Calculated properties

At the r2SCAN level, Cs2K2NaLi3Te4 in Fmm2 shows an average distance from Li to its 4 nearest neighbors of 2.930 angstrom.